DFT results

## ordered Cd0.5Zn0.5Te (P-4m2), +3% uniaxial strain along [110]
PBEsol+SOC results
conduction-band effective mass: 0.04 m_e

## anticotunnite Li2O
mBJ results
remark: doubtful: the differences between the cells may be largely numerical noise or rounding
conduction-band effective mass: 0.83 m_e

## Na2LiWO3Cl3 (R3)
r²SCAN results
conduction-band effective mass: 3.34 m_e

## MgZn2Hg2Te5 (Imm2)
r²SCAN results
conduction-band effective mass: 0.08 m_e

## C20H15AuN2Sn (C2/c)
r2SCAN+rVV10 results
conduction-band effective mass: 5.50 m_e

## Mg3HgS4 (P-43m)
r²SCAN results
conduction-band effective mass: 0.24 m_e

## Ag2TiTe3O12 (C2/m)
r²SCAN results
conduction-band effective mass: 0.50 m_e

## Na3In3Se2S4 (C2/m)
r²SCAN results
remark: doubtful
conduction-band effective mass: 0.19 m_e